{"compound": "HoPrRb2O4", "space_group": "P2/m", "method": "DFT (r2SCAN)", "unit cell volume [Å³]": 144.5, "number of atoms in the cell": 8}
{"compound": "Al5CuRu4", "space_group": "P-6m2", "method": "DFT (r2SCAN)", "unit cell volume (Z = 1) [Å³]": 138.1, "volume per atom [Å³]": 13.81}
{"compound": "Fe3Y2Ba3O12", "space_group": "P1", "method": "r2SCAN+U", "unit cell volume (Z = 1) [Å³]": 280.6}
{"compound": "tin nitride (Sn3N4)", "space_group": "I-43d", "method": "PET-OMat-S (machine-learned potential)", "unit cell volume (28 atoms) [Å³]": 427.3}
{"compound": "Zn2CdMg2Se5", "space_group": "I-4m2", "method": "DFT (r2SCAN)", "unit cell volume (20 atoms) [Å³]": 505.1}
{"compound": "K3AuO2", "space_group": "Ibam", "method": "SevenNet-l3i5 (machine-learned potential)", "unit cell volume [Å³]": 515.0, "number of formula units Z": 4, "volume per atom [Å³]": 21.46}
{"compound": "CsCdBiCl6", "space_group": "P312", "method": "r2SCAN+SOC", "unit cell volume (9 atoms) [Å³]": 328.0}
{"compound": "LaPt4Ga2Al", "space_group": "R-3m", "method": "DFT (r2SCAN)", "unit cell volume (hexagonal axes, 24 atoms) [Å³]": 426.7}